Within r²SCAN, Al_Si substitutional defect at the Si(001)-SiO2 interface, graded-interface model (areal density 1.69 × 10¹⁴ cm⁻²) (remark: includes band bending; an idealized interface; this method failed its lab check) is found to have an electron potential energy step due to the dopant, SiO2 side minus Si side of 0.63 eV.
Within r²SCAN, Ga_Si substitutional defect at the Si(001)-SiO2 interface, graded-interface model (areal density 1.69 × 10¹⁴ cm⁻²) (remark: includes band bending; an idealized interface; this method failed its lab check) is found to have an electron potential energy step due to the dopant, SiO2 side minus Si side of 0.44 eV.